First-principles data

Crystal	Symmetry	Method	Result
β-manganese(II) sulfide	F$\bar{4}$3m	optB88-vdW	volume of the unit cell (Z = 4) 163.2 Å³
BaMnGa$_4$O$_8$	Imm2	PBE+U	volume of the unit cell (Z = 2) 386.4 Å³; volume per atom 13.80 Å³
Zr$_4$AuCu	I422	MS-PBEl	volume of the unit cell 240.2 Å³; number of atoms in the cell 12
In$_4$GeSb$_2$S	I$\bar{4}$2m	r2SCAN+rVV10+SOC	volume of the unit cell (16 atoms) 495.7 Å³; volume per atom 30.98 Å³
HfSnCl8	P2	SevenNet-0+D3(BJ) (machine-learned potential)	volume of the unit cell (10 atoms) 265.3 Å³
InGa$_3$Te$_3$Se	Cm	rev-vdW-DF2	volume of the unit cell 490.2 Å³; number of formula units Z 2
V$_5$Co	Cmmm	MEAM (force field)	volume of the unit cell 156.6 Å³; number of atoms in the cell 12; volume per atom 13.05 Å³
CuAu-type copper indium sulfide	-	SevenNet-l3i5+D3(BJ) (machine-learned potential)	volume of the unit cell 83.51 Å³; number of formula units Z 1
RbCsCaH$_4$	I4mm	PET-MAD-S 1.6 (machine-learned potential)	volume of the unit cell (Z = 2) 313.2 Å³
zinc rhodium oxide	Fd$\bar{3}$m	r2SCAN meta-GGA	volume of the unit cell (Z = 8) 618.8 Å³
WO$_2$Br	P4/mmm	PET-OMat-S (machine-learned potential)	volume of the unit cell 80.70 Å³; number of formula units Z 1; volume per atom 20.18 Å³
LaIr2Zn2	I4/mmm	MACE-MPA-0 (machine-learned potential)	volume of the unit cell (10 atoms) 189.7 Å³
ZrTiSb	P4/nmm	DFT (PBEsol)	volume of the unit cell 119.5 Å³; number of formula units Z 2
thorium disilicide	I4/mmm	r2SCAN+SOC	volume of the unit cell 123.2 Å³; number of formula units Z 2
Zn$_2$HfSnO$_6$	R3	SevenNet-l3i5+D3(BJ) (machine-learned potential)	volume of the unit cell (hexagonal axes, Z = 3) 348.1 Å³
HfPo$_2$	P6$_3$mc	r2SCAN+D4	volume of the unit cell (6 atoms) 205.1 Å³
Cs$_4$KCuO$_2$Se	P4/mmm	DFT (PBEsol)	volume of the unit cell (9 atoms) 301.0 Å³
HfIr2Cu	P4/mmm	DFT-LDA	volume of the unit cell (Z = 1) 57.25 Å³
SrZrN$_2$	R$\bar{3}$m	PET-MAD-S 1.6 (machine-learned potential)	volume of the unit cell (hexagonal axes) 174.5 Å³; number of atoms in the cell 12
Pd$_5$ZnP	P4/mmm	DFT-LDA	volume of the unit cell (Z = 1) 98.49 Å³; volume per atom 14.07 Å³
YRh4B4	P42/nmc	r2SCAN meta-GGA	volume of the unit cell 209.0 Å³; number of atoms in the cell 18
Cs$_2$NiSF$_6$	I4/mmm	r2SCAN+U	volume of the unit cell (20 atoms) 351.8 Å³
La$_2$AlGaO$_6$	R$\bar{3}$	MACE-MPA-0+D3(BJ) (machine-learned potential)	volume of the unit cell (hexagonal axes) 342.3 Å³; number of formula units Z 3
Ga$_2$TeSe	P6$_3$mc	PET-OMat-S+D3(BJ) (machine-learned potential)	volume of the unit cell 218.0 Å³; number of atoms in the cell 8; volume per atom 27.25 Å³
AgAlW2O8	P2/c, monoclinic	PET-MAD-S 1.6 (machine-learned potential)	volume of the unit cell 275.9 Å³; number of formula units Z 2
Cu3Au-type PtCu$_3$	-	DFT (PBEsol)	volume of the unit cell (4 atoms) 49.37 Å³
SiGeO4	I-4	SevenNet-l3i5 (machine-learned potential)	volume of the unit cell 192.6 Å³; number of atoms in the cell 12
GaAlO$_3$	Cm	MACE-MPA-0 (machine-learned potential)	volume of the unit cell (20 atoms) 205.7 Å³
Sb$_4$Se$_3$	Pnma	r2SCAN+D3(BJ)	volume of the unit cell (28 atoms) 918.7 Å³; volume per atom 32.81 Å³
Cu2OCl2	Fddd	r2SCAN meta-GGA	volume of the unit cell (Z = 8) 705.6 Å³
KBaTa$_2$O$_6$	Fm$\bar{3}$m	r2SCAN meta-GGA	volume of the unit cell 528.4 Å³; number of atoms in the cell 40
AlSiO$_3$	P$\bar{3}$1m	r2SCAN meta-GGA	volume of the unit cell (Z = 2) 107.3 Å³; volume per atom 10.73 Å³